First-principles data

r2SCAN with spin–orbit coupling gives CaTe2O5 [Pbcn] a valence spin splitting of 0.00 meV, a valence spin splitting coefficient α of 0.00 eV Å, a conduction spin splitting of 0.00 meV and a conduction spin splitting coefficient α of 0.00 eV Å. DFT (PBEsol) predicts that ordered Sr2AsBr0.5I0.5 [R-3m, rhombohedral] has a volume of 33.3 Å³ per atom. r2SCAN meta-GGA predicts that Ba(O2)3 [C2/c] has an energy above hull of 76 meV/atom, a cohesive energy of 3.56 eV/atom and a density of 3.40 g/cm³. r2SCAN meta-GGA predicts that SnMgSc [I4/mmm, tetragonal] has a volume of 22.9 Å³ per atom. TPSS predicts that SrH2CdO2Cl2 [P3m1, trigonal] (remark: doubtful) has a hole mass (harmonic mean over directions) of 3.183 m_e. DFT (PBEsol) predicts that a (1 1 1)-oriented ReRb2Br6 surface [Fm-3m, cubic] (slab thickness = 12.1 Å) (remark: not the ground state) has a net moment of 0.33 μB per atom. r2SCAN meta-GGA gives Zr3C [R-3m, rhombohedral] a shear modulus of 46.4 GPa, a Young's modulus of 123 GPa, a Poisson ratio of 0.32, a density of 6.28 g/cm³, a hydrostatic bulk modulus of 113 GPa and a universal anisotropy index of 3.5. r2SCAN meta-GGA gives O on As's site next to Si on Ga's site in zinc-blende GaAs [F-43m] a binding energy (positive if they attract) (O_As(+1) + Si_Ga(+1) → O_As–Si_Ga(+2)) of 0.16 eV. PBEsol+SOC predicts that a neutral Sn-on-Se antisite (7-fold site) in Cs2SrSn2Se4 [C2/m] (27-atom cell) (remark: doubtful: the moment doesn't fit the electron count, so bands are partly filled on this k-mesh) has a net spin moment of the cell of 1.855 μB, a largest spin moment on one atom of 0.526 μB and a largest orbital moment on one atom, in size of 0.014 μB. DFT (PBEsol) gives ReCaF6 [R-3, rhombohedral] (under biaxial strain of -2% in the (11-20) plane) a lattice constant c of 14.22 Å, a density of 4.072 g/cm³, a mean distance to the nearest neighbour of 1.987 Å, a shortest distance from Re to its first shell of neighbours of 1.952 Å, a longest distance from Re to its first shell of neighbours of 1.953 Å and a strain normal to the (11-20) plane of -0.203 %. r2SCAN meta-GGA gives ZnPdEr [P-62m, hexagonal] a mean Bader charge (Er) of 1.59 e, a mean Bader charge (Pd) of -1.40 e and a mean Bader charge (Zn) of -0.19 e. mBEEF gives MnFe3B4 [Pmm2] a density of states within about 0.2 eV of the Fermi level of 0.415 states/eV per atom, a spin polarisation near the Fermi level of -19.19 % and a largest spin moment on one atom of 2.458 μB. r2SCAN meta-GGA gives FeAuAl2 [P4/mmm] a Neel temperature of 665 K, a mean field temperature of 916 K, a Curie Weiss temperature of -930 K and a magnon bandwidth of 459 meV. r2SCAN meta-GGA gives FeVSi [Amm2, orthorhombic] a mean Bader basin volume (V) of 10.0 Å³, a mean Bader basin volume (Fe) of 12.1 Å³ and a mean Bader basin volume (Si) of 14.6 Å³. DFT (PBEsol) predicts that a (0 1 0)-oriented Gd2OS2 surface [P21/c, monoclinic] (slab thickness = 10.4 Å) has a largest spin moment on one atom of 6.852 μB. HSE06 hybrid DFT predicts that FrBiS2O8 [R-3, rhombohedral] has a calculated band gap of 5.92 eV.